DFT results

BiInS₃ (space group Cmc2₁) | HSE06+D3(BJ) | enthalpy of formation: -0.6 eV atom⁻¹
ordered AuIn₀.₅Ga₀.₅S₂ (space group P222₁) | DFT-PBEsol | enthalpy of formation: -0.3 eV atom⁻¹
MnCo₃Ge₂ (space group P3̄m1) | DFT-r2SCAN | enthalpy of formation: -0.2 eV atom⁻¹
AuZnAl4 (space group I41/amd) | r²SCAN+rVV10 | enthalpy of formation: -0.2 eV atom⁻¹